[r²SCAN] Co3Zr3Ge3H2 [P-62m, hexagonal]: magnetic moment per formula unit = 0.00 μB
[PBEsol] In3Al3Ni2Co4 [I4/mmm, tetragonal] (remark: another spin order may be lower): magnetic moment = 1.74 μB/formula unit
[r²SCAN] In8Co [P4/nbm, tetragonal] (remark: the magnetic order is undecided): magnetic moment = 1.00 μB/formula unit
[PBEsol] AlSF [P42/mmc]: net moment per formula unit = 0.00 μB
[WC] TiFeNiAl [F-43m] (remark: doubtful): total magnetic moment = 0.46 μB per formula unit
[r²SCAN+U] Ni2ZnK3F9 [P-3m1, trigonal]: net moment = 0.00 μB/formula unit
[HSE06] BiCaO2Cl [P21/m, monoclinic]: total magnetic moment = 0.00 μB per formula unit
[r²SCAN] beryllium nitride [R-3c, rhombohedral]: total magnetic moment per formula unit = 0.00 μB